Computed values

formula	space group	system	theory	remark	result
Ba2GaO4	I4/mmm	-	DFT-LDA	doubtful: it includes the strain energy of another functional's geometry	formation energy -2.56 eV/atom
ZrSnSi$_{2}$O$_{7}$	C2	-	r2SCAN meta-GGA	-	shear modulus 59.6 GPa; Young's modulus 154 GPa; Poisson ratio 0.29; density 4.47 g/cm³; hydrostatic bulk modulus 116 GPa; universal anisotropy index 1.5
ahlfeldite (NiSeO$_{3}$·2H$_{2}$O)	-	-	r²SCAN+U	-	mean on site force constant (Ni) 202 N/m; mean on site force constant (H) 254 N/m; mean on site force constant (Se) 554 N/m; mean on site force constant (O) 364 N/m
La$_{6}$SnGe$_{2}$Te$_{3}$	C2/m	-	r²SCAN+rVV10	-	states at the Fermi level per eV per atom of its element (La 5d) 0.11; states at the Fermi level per eV per atom of its element (La 4f) 0.019; states at the Fermi level per eV per atom of its element (Sn 5s) 0.00; states at the Fermi level per eV per atom of its element (Sn 5p) 0.24; states at the Fermi level per eV per atom of its element (Ge 4s) 0.00; states at the Fermi level per eV per atom of its element (Ge 4p) 0.088
K$_{2}$BaTe	I4/mmm	spin-orbit: if heavy	the Boltzmann equation for a metal (on r²SCAN's electron-phonon coupling, with PBEsol's spin-orbit correction)	-	phonon-limited resistivity at 300 K in r2SCAN, with any correction for spin-orbit coupling 19.42 μΩ cm; phonon-limited resistivity at 300 K along the best direction 13.02 μΩ cm; ratio of the highest to the lowest resistivity by direction 89.67; mean free path of electrons at 300 K in r2SCAN, with any correction for spin-orbit coupling 23.8 nm; Drude lifetime of the electrons at 300 K in r2SCAN, with any correction for spin-orbit coupling 43.8 fs; resistivity at 300 K of a square wire 8 nm wide in r2SCAN, with any correction for spin-orbit coupling 41.7 μΩ cm
CdB$_{2}$O$_{4}$	Cccm	-	DFT (PBEsol)	-	lowest optical phonon at the zone centre (negative if imaginary) 43.15 cm⁻¹; mean electronic relative permittivity 3.534; long-wavelength refractive index (mean over directions) 1.880
NiGa$_{2}$S$_{4}$	C2/m	-4.5% uniaxial deformation along [010], cell otherwise fixed	OFR2	-	largest spin moment on one atom 1.239 μB
Ce3IrI3	I4132, No. 214	-	r²SCAN+rVV10	-	formation energy -1.31 eV/atom
YInTeO6	P-31c	-	r²SCAN shifted to the HSE06 gap	-	refractive index at long wavelengths 1.87; electronic permittivity 3.50; refractive index at 589 nm 1.90; birefringence at long wavelengths 0.049; birefringence at 589 nm 0.050; Abbe number 45
Ni$_{3}$Pt$_{4}$Al	I4/mmm	-	r2SCAN meta-GGA	-	shear modulus 91.9 GPa; Young's modulus 242 GPa; Poisson ratio 0.32; density 15.3 g/cm³; hydrostatic bulk modulus 222 GPa; universal anisotropy index 0.63
FeOTe	Cmmm	-	r2SCAN meta-GGA	-	electrons per atom (filled shells, Fe 3d) 6.1; band centre from the Fermi level (filled shells, Fe 3d) -3.93 eV; electrons per atom (filled shells, O 2p) 5.2; band centre from the Fermi level (filled shells, O 2p) -4.55 eV; electrons per atom (filled shells, Te 5s) 1.9; band centre from the Fermi level (filled shells, Te 5s) -11.76 eV
ScMgIr$_{2}$	P4/mmm	-	r2SCAN meta-GGA	-	absorption of a small sphere in water (400 to 700 nm) 22 μm²/μm³; absorption of a small sphere in water (700 to 1350 nm) 6.2 μm²/μm³
Sr$_{2}$PtP$_{2}$	C2/m	-	r2SCAN meta-GGA	-	volume 23.8 Å³/atom
TlAgRuF$_{6}$	C2	-	r²SCAN shifted to the HSE06 gap	-	refractive index at long wavelengths 1.70; electronic permittivity 2.88; refractive index at 589 nm 1.74; birefringence at long wavelengths 0.044; birefringence at 589 nm 0.055; onset of direct absorption at 1 per μm 2.48 eV
Ag2CrF8	P-1	(10-1) surface	r2SCAN meta-GGA	-	surface ionization energy 8.49 eV
Cs$_{3}$CoBr$_{5}$ (1 1 0) surface	I4/mcm	top layer Cs, then 2 Br, from the bulk band edges	r²SCAN+U+rVV10	-	surface ionization energy 5.84 eV
amorphous Ta$_{2}$O$_{5}$-ZrO$_{2}$ (molar ratio 43.9:56.1)	-	-	r²SCAN+rVV10	a learned potential made the glass	harmonic heat capacity (100 K) 0.141 J/(g K); harmonic heat capacity (150 K) 0.210 J/(g K); harmonic heat capacity (200 K) 0.265 J/(g K); harmonic heat capacity (250 K) 0.305 J/(g K); harmonic heat capacity (300 K) 0.335 J/(g K); harmonic heat capacity (400 K) 0.375 J/(g K)
MgZrIrNi	F-43m	-	r2SCAN meta-GGA	-	lattice constant a 6.319 Å; density 9.647 g/cm³; mean distance to the nearest neighbour 2.736 Å
Ce$_{2}$Fe$_{17}$H$_{3}$	R-3m	-	r²SCAN+SOC	-	orbital moments (spins along c, Ce) -0.261 μB; orbital moments (spins along a, Ce) -0.263 μB
Sr$_{2}$Mg$_{5}$Al$_{5}$	Pmmm	-	r2SCAN meta-GGA	-	states at the Fermi level per eV per atom of its element (Sr 4d) 0.43; states at the Fermi level per eV per atom of its element (Al 3p) 0.40
LaAg10Al2	Fmmm	-	r2SCAN meta-GGA	-	resistivity times mean free path along worst axis 20.7 ×10⁻¹⁶ Ω m²
Mg$_{4}$SiGeO$_{8}$	I-4	-	DFT (PBEsol)	-	shear modulus (Hill average) 34.33 GPa; Young's modulus (Hill average) 81.69 GPa; highest zone-centre vibration of the computed cell 891.1 cm⁻¹; energy of mixing from Mg2SiO4 and Mg2GeO4 in the I-42d structure 5.513 meV/atom; Poisson's ratio (Hill average) 0.190
Sr$_{2}$SiTe$_{2}$Se$_{2}$	P2$_{1}$/m	-	r2SCAN meta-GGA	-	bulk modulus 31 GPa
LaCu$_{2}$ contact on GaN (000-1)	-	-	r²SCAN with HSE06 band edges	this method failed its lab check	electron barrier 0.72 eV; hole barrier 2.44 eV
LuIr$_{2}$	Fd-3m	-	r2SCAN meta-GGA	-	superconducting temperature at other mu star (0.10) 0.64 K; superconducting temperature at other mu star (0.16) 0.11 K
MnIrPt6	I4/mmm	+2.4% biaxial strain in the (001) plane, other dimensions held	HISS	-	calculated band gap 0.00 eV
Sr$_{3}$AlHO$_{4}$	I4/mcm	p-type conduction	HSE06+SOC	-	Seebeck coefficient at 600 K (doping 1e+18 per cm³) 666 μV/K; Seebeck coefficient at 600 K (doping 1e+19 per cm³) 469 μV/K; Seebeck coefficient at 600 K (doping 1e+20 per cm³) 285 μV/K; Seebeck coefficient at 600 K (doping 1e+21 per cm³) 144 μV/K
Sc$_{6}$Rh$_{5}$Zn	Immm	-	r2SCAN meta-GGA	-	interband ε2 (0.5 eV) 132; interband ε2 (0.75 eV) 64; interband ε2 (1 eV) 33; interband ε2 (1.25 eV) 21; interband ε2 (1.5 eV) 15; interband ε2 (2 eV) 8.5
Sn(PO$_{4}$)F	Pnma	-	r2SCAN meta-GGA	-	electronic permittivity 2.71; ionic permittivity 3.67; refractive index 1.65; birefringence 0.088; reflectance below the gap 0.060; electronic polarisability 7.78 Å³ per formula unit
Ba$_{5}$Cr$_{5}$O$_{14}$	P-3m1	-	r²SCAN+U	-	volume 14.2 Å³/atom
KMo$_{3}$Te$_{3}$	P6$_{3}$/m	-	r²SCAN+rVV10	metallic, and in good metals electrons carry most of the heat	bulk over shear modulus 1.58; longitudinal sound speed 3.22 km/s; transverse sound speed 1.88 km/s; mean sound speed 2.09 km/s; Debye temperature 209 K; minimum lattice thermal conductivity 0.44 W/(m K)
Fm-3m Ag(100) on P21/c La2SiO5(010), fit 3	-	-	r²SCAN+rVV10 with HSE06 band edges	this method failed a lab check: a barrier's change between two metals on one substrate	electron barrier 2.86 eV; hole barrier 3.38 eV